Calculated properties

At the r²SCAN level, Mg2In3Sn4 (C2/m) shows a mean Bader basin volume (Mg) of 8.0 Å³, a mean Bader basin volume (In) of 27.5 Å³ and a mean Bader basin volume (Sn) of 35.4 Å³.
At the r²SCAN level, Rh2BiSb (P2_1/c, no. 14) shows a plasma frequency of 4.12 eV, a rms Fermi velocity of 5.47 ×10⁵ m/s, a resistivity times mean free path of 17.1 ×10⁻¹⁶ Ω m², a lowest plasma frequency of 3.69 eV, a highest plasma frequency of 4.55 eV and a resistivity times mean free path along best axis of 13.7 ×10⁻¹⁶ Ω m².
According to r²SCAN, NaPbAlF6 (P-31c) has an energy above hull of 20 meV/atom, a cohesive energy of 4.67 eV/atom, a density of 4.82 g/cm³ and a formation energy with spin-orbit coupling of -3.211 eV/atom.
At the r²SCAN level, ThPS (P4/nmm, no. 129) shows a shear modulus of 51.2 GPa, a Young's modulus of 132 GPa, a Poisson ratio of 0.29, a density of 7.55 g/cm³, a hydrostatic bulk modulus of 104 GPa and a universal anisotropy index of 0.03.
At the HSE06 level, Nb10LiGa7 (Cm, no. 8) (dopants far apart) (remark: doubtful: it includes the strain energy of another functional's geometry) shows an interaction energy of the pair (negative for attraction) of -1.147 eV.
At the HSE06+SOC level, p-type conduction in Bi2MgO4 (C2/m, no. 12) shows a Seebeck coefficient at 600 K (doping 1e+18 per cm³) of 720 μV/K, a Seebeck coefficient at 600 K (doping 1e+19 per cm³) of 521 μV/K, a Seebeck coefficient at 600 K (doping 1e+20 per cm³) of 325 μV/K and a Seebeck coefficient at 600 K (doping 1e+21 per cm³) of 149 μV/K.
At the HSE06 level, RbAlMo2O8 (P-3m1) shows a calculated band gap of 5.41 eV.
According to r²SCAN+SOC, BaCuScTe3 (Cmcm) (remark: The undoped crystal's own electrons and holes change the coefficient by 10 μV/K or more up to 10¹⁹ per cm³ at 600 K and up to 10¹⁹ at 900 K, and the second set's often at heavier doping and lower temperature too. Those values hang on the gap, and on giving electrons and holes the same relaxation time. r2SCAN usually makes a gap too narrow. HSE06 gives these bands a gap of 0.60 eV) has a undoped Seebeck coefficient (a, 300 K) of 88 μV/K, a undoped Seebeck coefficient (a, 900 K) of -29 μV/K, a undoped Seebeck coefficient (b, 300 K) of 30 μV/K, a undoped Seebeck coefficient (b, 600 K) of 20 μV/K and a undoped Seebeck coefficient (b, 900 K) of 44 μV/K.